Ba4Nb4O11 in Cmmm, no. 65
functional: r²SCAN
bulk modulus: 161 GPa

TiMo2 in Fd-3m, no. 227
functional: GGA-PBEsol
bulk modulus: 208 GPa